orthorhombic Sn₃In₂RuNb in Fmm2, No. 42 was studied in r2SCAN meta-GGA, where its volume of the unit cell equals 6261 Å³, its number of atoms in the cell equals 280 and its volume per atom equals 22.36 Å³.
tetragonal BiPb₂Au₂Sb in P4̄m2, No. 115 was studied in PET-OMAD-S (machine-learned potential), where its volume of the unit cell (Z = 1) equals 164.7 Å³.
cubic ordered LuSe₀.₂₅S₀.₇₅ in Pm3̄m, No. 221 was studied in r2SCAN meta-GGA, where its volume of the unit cell equals 159.8 Å³ and its number of atoms in the cell equals 8.
Within r²SCAN+U+rVV10, trigonal VCaRbBr₆ in P312, No. 149 is found to have a volume of the unit cell of 317.0 Å³, a number of formula units Z of 1 and a volume per atom of 35.22 Å³.
YGa3Al2 in P-3m1 was studied in GGA-PBEsol, where its volume of the unit cell equals 109.1 Å³ and its number of formula units Z equals 1.
Within PET-OMat-S (machine-learned potential), rhombohedral TaSiC₂ in R3m, No. 160 is found to have a volume of the unit cell (hexagonal axes) of 148.9 Å³, a number of atoms in the cell of 12 and a volume per atom of 12.40 Å³.
BaSrTi2O6 in C2221 was studied in r2SCAN meta-GGA, where its volume of the unit cell equals 530.4 Å³ and its number of atoms in the cell equals 40.
Within HSE06 hybrid DFT, MgCu3B in Amm2 is found to have a volume of the unit cell of 127.3 Å³ and a number of formula units Z of 2.
Within r2SCAN meta-GGA, Ca2PtRhSi2 in P21/m is found to have a volume of the unit cell of 237.8 Å³, a number of atoms in the cell of 12 and a volume per atom of 19.81 Å³.
Within SevenNet-0 (machine-learned potential), In2GaAs3 in P3m1 is found to have a volume of the unit cell of 166.3 Å³ and a number of formula units Z of 1.
Within LAK, tetragonal AlGaPt₂Sr in I4̄m2, No. 119 is found to have a volume of the unit cell (Z = 2) of 206.0 Å³.
Pb2SeTe in C2/m was studied in GGA-PBEsol, where its volume of the unit cell equals 492.7 Å³ and its number of formula units Z equals 4.
Within optB88-vdW, trigonal IrCo₂TiSi₅ in P3m1, No. 156 is found to have a volume of the unit cell (9 atoms) of 129.0 Å³ and a volume per atom of 14.33 Å³.
monoclinic Ga₂In₂N₃As in Cm, No. 8 was studied in r2SCAN meta-GGA, where its volume of the unit cell equals 256.1 Å³, its number of atoms in the cell equals 16 and its volume per atom equals 16.01 Å³.
tetragonal W₂SrBaO₈ in I4̄, No. 82 was studied in DFT-LDA, where its volume of the unit cell equals 356.7 Å³ and its number of formula units Z equals 2.
NaPd3SiP in Imm2 was studied in r2SCAN meta-GGA, where its volume of the unit cell equals 388.3 Å³ and its number of atoms in the cell equals 24.
orthorhombic Y₂LuO₃Cl₃ in Pmmn, No. 59 was studied in r²SCAN+D4, where its volume of the unit cell equals 325.4 Å³, its number of atoms in the cell equals 18 and its volume per atom equals 18.08 Å³.
orthorhombic AgIO₃ in Pca2₁, No. 29 was studied in GGA-PBE, where its volume of the unit cell equals 673.2 Å³ and its number of atoms in the cell equals 40.
monoclinic BiSb₃O₆ in Pc, No. 7 was studied in r2SCAN meta-GGA, where its volume of the unit cell (20 atoms) equals 347.0 Å³.
triclinic W₂CuYO₈ in P1̄, No. 2 was studied in vdW-DF-cx, where its volume of the unit cell equals 153.1 Å³, its number of formula units Z equals 1 and its volume per atom equals 12.76 Å³.
tetragonal Bi₄Sn₄MgY₄Li₃ in P4̄m2, No. 115 was studied in r²SCAN+rVV10, where its volume of the unit cell equals 405.4 Å³ and its number of atoms in the cell equals 16.
Within MS2, orthorhombic CaH₂ is found to have a volume of the unit cell of 141.4 Å³ and a number of atoms in the cell of 12.
Within PET-MAD-S 1.6 (machine-learned potential), orthorhombic Au₅Cu₃ in Amm2, No. 38 is found to have a volume of the unit cell (Z = 2) of 249.3 Å³ and a volume per atom of 15.58 Å³.
rhombohedral CoLa in R3̄m, No. 166 was studied in GGA-PBEsol, where its volume of the unit cell (hexagonal axes, 12 atoms) equals 286.0 Å³.